Calculated properties

We ran PBEsol on LaPdSi [P63/mmc] and found that its computed band gap Eg is 0.00 eV.
We ran r²SCAN+rVV10 on cubic NiAl(110) deposited on cubic PbTe(110) (remark: this method failed a lab check: work of separation) and found that its W_sep is 1.00 J/m².
We ran r2SCAN on MoMnSi [P-62m] and found that its mean atomic volume is 13.5 A^3/atom.
When MnCo2B [Cm] is calculated with r2SCAN, the density is 7.66 g/cm3, the formation energy ΔEcp relative to the most competing phases is 305 meV atom⁻¹, the cohesive energy is 4.70 eV per atom and the electronic density of states at the Fermi level N(EF) is 0.43 per eV per atom.
We ran r2SCAN on Y4SiSeS2 [P2/m] and found that its ε2 at 0.5 eV excluding the intraband (Drude) term is 14, its ε2 at 0.75 eV excluding the intraband (Drude) term is 9.9, its ε2 at 1 eV excluding the intraband (Drude) term is 5.4, its ε2 at 1.25 eV excluding the intraband (Drude) term is 4.1, its ε2 at 1.5 eV excluding the intraband (Drude) term is 3.9 and its ε2 at 2 eV excluding the intraband (Drude) term is 6.1.
When holes in LiCaAlN2 [P21/c] is calculated with HSE06 with spin–orbit coupling, the Seebeck coefficient (1e+18 cm⁻³ doping, 900 K) is 812 μV K⁻¹, the Seebeck coefficient (1e+19 cm⁻³ doping, 900 K) is 613 μV K⁻¹, the Seebeck coefficient (1e+20 cm⁻³ doping, 900 K) is 416 μV K⁻¹ and the Seebeck coefficient (1e+21 cm⁻³ doping, 900 K) is 223 μV K⁻¹.
When triclinic CaGe2O5(10-1) deposited on polar orthorhombic ZrO2(100) is calculated with r²SCAN+rVV10, the W_sep is 2.11 J/m², the shortest nearest-neighbour distance across the interface is 1.86 Å and the interface dipole Δ is -1.86 eV.
We ran PBEsol on Co incorporated on the Ti sublattice (CoTi) in Ti2AlN [P63/mmc] (1/16 substitution) and found that its electronic DOS in a window of about ±0.4 eV centered on the Fermi energy is 0.471 states/eV per atom, its DOS spin polarization near EF is -1.84 %, its M_tot per cell is 1.537 μ_B and its highest spin moment of any atom is 1.089 μ_B.
When Al5PAsSb3 [R3m] is calculated with r2SCAN, the mean atomic volume is 26.2 A^3/atom.
When a neutral O monovacancy (VO) in Ba10Cu5O17 [P-1] (Wyckoff 2i, x = 0.41, y = 0.3, z = 0.7, oxygen-rich growth) is calculated with r2SCAN, the unrelaxed defect formation energy is 0.95 eV and the change in net magnetic moment is 0.3 μ_B.
When Pb incorporated on the Hf site (PbHf) in amorphous O-Hf (33.3 at.% Hf, balance O) (site average) is calculated with HSE06 (remark: this method failed its lab check; a learned potential made the glass), the effective correlation energy U for charge state -1 is -0.68 eV.
We ran r2SCAN on La2CuZn [Fm-3m] and found that its unscreened plasma energy of the conduction electrons is 4.74 eV, its lowest plasmon frequency is 11.62 eV, its plasmonic quality factor −ε1/ε2 at 633 nm is 0.11, its solar absorptance at zero transmittance is 39 %, its daylight transmittance of a 10 nm film is 25 % and its absorptive part ε2 of the interband dielectric function averaged from 800 to 2500 nm is 26.